First-principles data

* Na₃Dy₃HfS₈ (space group R3̄m, #166): HSE06 (remark: 4f levels left out) theoretical energy band gap 2.85 eV
* SrWON2 (space group Cc): HSE06 theoretical energy band gap 1.66 eV